DFT results

Ag3ZrNbS5 [P-1] | r2SCAN+rVV10 | unit cell volume (Z = 8) 1591 Å³
B3 MgS | PBEsol | unit cell volume (8 atoms) 180.2 Å³
Li2Mn3O7 [P-1] | r2SCAN | unit cell volume (24 atoms) 234.5 Å³
TiC2O6 [C2] | SevenNet-l3i5 (machine-learned potential) | unit cell volume 183.8 Å³ | number of atoms in the cell 18
NiZnSn2 [P-3m1] | PBEsol | unit cell volume (Z = 1) 74.69 Å³
CaAgCl3 [P-31m] | PBEsol | unit cell volume 256.2 Å³ | number of formula units Z 2 | volume per atom 25.62 Å³
TaTiMoRh [P4mm] | SCAN | unit cell volume 61.97 Å³ | number of atoms in the cell 4
NbVAl [Imma] | PET-OMat-S (machine-learned potential) | unit cell volume (12 atoms) 189.4 Å³ | volume per atom 15.78 Å³
Y3AlO [Pm-3m] | LDA | unit cell volume 99.20 Å³ | number of formula units Z 1
TiTaAlC [P63mc] | PET-MAD-S 1.6 (machine-learned potential) | unit cell volume 111.5 Å³ | number of atoms in the cell 8
HfSb [R3m] | PET-OMat-S (machine-learned potential) | unit cell volume (hexagonal axes, 12 atoms) 295.4 Å³
InGa2AlAs2P2 [P2] | PBEsol | unit cell volume 181.4 Å³ | number of formula units Z 1
LuCuO2 [R-3m] | HSE06 | unit cell volume (hexagonal axes, 12 atoms) 177.3 Å³
Hf15RhSi16 [Cm] | r2SCAN | unit cell volume 1076 Å³ | number of formula units Z 2
Sc4SbS3 [P63/mmc] | r2SCAN+rVV10 | unit cell volume 306.7 Å³ | number of atoms in the cell 16
TaNb6N7 [R-3] | r2SCAN | unit cell volume (hexagonal axes) 452.3 Å³ | number of formula units Z 3
Ba3Se2Te [P-3m1] | PBEsol | unit cell volume (6 atoms) 224.2 Å³ | volume per atom 37.37 Å³
Ca4HgPb2 [R-3m] | PBEsol+D3(BJ) | unit cell volume (hexagonal axes, 21 atoms) 609.7 Å³ | volume per atom 29.03 Å³
Pt5NiPdSi2 [I-4m2] | r2SCAN | unit cell volume 285.3 Å³ | number of atoms in the cell 18
Mg3Pd4As [C2/m] | PBEsol | unit cell volume 246.4 Å³ | number of formula units Z 2
Nb3F7 [Cmce] | r2SCAN+rVV10 | unit cell volume 1142 Å³ | number of atoms in the cell 80
BaSr2CaPt [P4/mmm] | r2SCAN | unit cell volume (5 atoms) 226.2 Å³
BaSnSiS4 [Ama2] | PBE | unit cell volume (28 atoms) 773.1 Å³
pre-perovskite PbTiO3 [I4/m] | r2SCAN+U | unit cell volume (40 atoms) 590.8 Å³ | volume per atom 14.77 Å³